FeCo5 (P-6m2) | DFT (PBEsol) | cell volume (6 atoms): 62.86 Å³
ScMoO2 (R-3m) | MACE-MPA-0 (machine-learned potential) | cell volume (hexagonal axes, Z = 3): 173.0 Å³ | volume per atom: 14.41 Å³
Y3RhIn3Ge2 (P-62m) | PET-OMAD-S (machine-learned potential) | cell volume (Z = 1): 192.6 Å³
Nb2SnC MAX phase (P63/mmc) | r2SCAN+D4 | cell volume: 126.4 Å³ | number of atoms in the cell: 8
RuRhCoAl (P3m1) | r2SCAN+rVV10 | cell volume (4 atoms): 52.36 Å³
anatase-type ZrO2 (I41/amd) | SevenNet-0 (machine-learned potential) | cell volume: 179.0 Å³ | number of atoms in the cell: 12
Al4ZrSiO10 (Amm2) | DFT (PBEsol) | cell volume: 326.6 Å³ | number of formula units Z: 2
Co2AgCu (P-6m2) | DFT (PBEsol) | cell volume: 49.53 Å³ | number of formula units Z: 1 | volume per atom: 12.38 Å³
HfNb2O7 (P21/c) | r2SCAN+rVV10 | cell volume (Z = 4): 469.2 Å³
Mn2P (I4/mcm) | MS-PBEl | cell volume (Z = 4): 126.9 Å³
La5Re2O12 (C2/m) | DFT (r2SCAN) | cell volume: 585.2 Å³ | number of formula units Z: 2
CrTiCN (R3m) | PET-OMat-S (machine-learned potential) | cell volume (hexagonal axes, 12 atoms): 112.9 Å³
Nb2MnRh3 (Cmmm) | DFT (r2SCAN) | cell volume (12 atoms): 180.1 Å³
Ag2Co2TiSe6 (P-31m) | MACE-MPA-0 (machine-learned potential) | cell volume: 225.5 Å³ | number of atoms in the cell: 11 | volume per atom: 20.50 Å³
AlCu (R-3m) | optB88-vdW | cell volume (hexagonal axes, Z = 3): 83.93 Å³
HfRhBi (F-43m) | DFT (r2SCAN) | cell volume: 259.6 Å³ | number of formula units Z: 4
TaWCSi (R3m) | PET-OMat-S (machine-learned potential) | cell volume (hexagonal axes): 163.6 Å³ | number of formula units Z: 3 | volume per atom: 13.64 Å³
Na2PbCl4 (Cmmm) | PET-OMAD-S (machine-learned potential) | cell volume: 379.6 Å³ | number of atoms in the cell: 14
LiAc3Fe2O9 (P-3m1) | r2SCAN+U | cell volume: 181.8 Å³ | number of formula units Z: 1 | volume per atom: 12.12 Å³
Co6AlAgCu6 (Pm) | DFT (PBEsol) | cell volume (Z = 1): 162.8 Å³
Sb3AsTe6 (R3m) | r2SCANh | cell volume (hexagonal axes): 979.2 Å³ | number of atoms in the cell: 30 | volume per atom: 32.64 Å³
LiV4O4F (P21/m) | r2SCAN+rVV10 | cell volume (Z = 2): 188.8 Å³
Ru2Te3 (R-3) | DFT (PBEsol) | cell volume (hexagonal axes, 30 atoms): 656.6 Å³ | volume per atom: 21.89 Å³
Sc2TiO3 (P-3m1) | MACE-MPA-0 (machine-learned potential) | cell volume (Z = 1): 65.53 Å³
ScCu2Ga (P63/mmc) | DFT (r2SCAN) | cell volume: 120.8 Å³ | number of atoms in the cell: 8
Al2NP (P4/mmm) | DFT (PBEsol) | cell volume: 49.71 Å³ | number of formula units Z: 1 | volume per atom: 12.43 Å³
V12ZnAl3 (Pmmm) | DFT (r2SCAN) | cell volume (16 atoms): 218.1 Å³ | volume per atom: 13.63 Å³
TaCo3 (Pmmn) | DFT (PBEsol) | cell volume: 93.52 Å³ | number of formula units Z: 2
Ba2ZrPbO6 (Fm-3m) | DFT (r2SCAN) | cell volume: 610.4 Å³ | number of atoms in the cell: 40
NaCl-type zinc(II) sulfide | DFT-LDA | cell volume (8 atoms): 122.3 Å³
Hf2Nb2Si3 (C2/m) | DFT (r2SCAN) | cell volume: 246.9 Å³ | number of atoms in the cell: 14 | volume per atom: 17.64 Å³
PuAl3 (Pm-3m) | DFT (r2SCAN) | cell volume: 76.45 Å³ | number of atoms in the cell: 4